Computed values

Rb2PuTe3 (No. 12) by r2SCAN+rVV10 => volume of the conventional unit cell 967.2 Å³, number of atoms in the cell 24
Sc4Mg3Cu (No. 123) by LDA => volume of the conventional unit cell (8 atoms) 163.1 Å³, volume per atom 20.39 Å³
NbP (P-6m2) by SCAN => volume of the conventional unit cell (2 atoms) 31.77 Å³
TiMo8 (I4/mmm) by r²SCAN => volume of the conventional unit cell (Z = 2) 281.3 Å³
Cs2InBiH2 (No. 44) by r2SCAN+rVV10 => volume of the conventional unit cell 368.0 Å³, number of formula units Z 2
TaWGe (No. 129) by r²SCAN => volume of the conventional unit cell 98.15 Å³, number of formula units Z 2
Hg3MgZn3Se7 (No. 1) by r²SCAN => volume of the conventional unit cell 362.8 Å³, number of atoms in the cell 14
L12 Pt3Pb (No. 221) by r²SCAN => volume of the conventional unit cell 68.58 Å³, number of formula units Z 1
pyrite-type NiSe2 (Pa-3) by GGA-PBEsol => volume of the conventional unit cell 198.0 Å³, number of atoms in the cell 12
CaY2Rh2 (P4/mbm) by r²SCAN => volume of the conventional unit cell 228.5 Å³, number of atoms in the cell 10
SnAu2F8 (P-1) by SevenNet-l3i5+D3(BJ) (machine-learned potential) => volume of the conventional unit cell (Z = 1) 174.3 Å³
Nb2ReRu (Fm-3m) by r²SCAN => volume of the conventional unit cell (16 atoms) 256.2 Å³
MnCo5Al4 (P4/mmm) by r²SCAN => volume of the conventional unit cell (10 atoms) 114.3 Å³, volume per atom 11.43 Å³
Zn2PtAg (No. 47) by optB88-vdW => volume of the conventional unit cell 61.57 Å³, number of formula units Z 1
GaN (No. 136) by r²SCAN => volume of the conventional unit cell (Z = 4) 95.12 Å³
RuCu4Al2 (No. 107) by GGA-PBEsol => volume of the conventional unit cell (Z = 2) 179.0 Å³
Mg2CdZnSe4 (P-42m) by r²SCAN => volume of the conventional unit cell 207.7 Å³, number of atoms in the cell 8
TiSi2O6 (No. 5) by MACE-MPA-0+D3(BJ) (machine-learned potential) => volume of the conventional unit cell (Z = 2) 259.2 Å³, volume per atom 14.40 Å³
Co2FeGe (No. 221) by GGA-PBEsol => volume of the conventional unit cell (16 atoms) 181.0 Å³
SrRh3Ga2 (No. 191) by r²SCAN => volume of the conventional unit cell (6 atoms) 105.9 Å³, volume per atom 17.65 Å³
CeGdSe4S2 (Amm2) by r2SCAN+rVV10 => volume of the conventional unit cell 362.4 Å³, number of formula units Z 2
In4NPAs2 (No. 82) by r2SCAN+D4 => volume of the conventional unit cell (16 atoms) 379.4 Å³
CsTlPb2Cl6 (No. 146) by GGA-PBEsol => volume of the conventional unit cell (hexagonal axes) 1019 Å³, number of formula units Z 3
Sc2Co3Ge (P63/mmc) by HSE06 => volume of the conventional unit cell (12 atoms) 163.9 Å³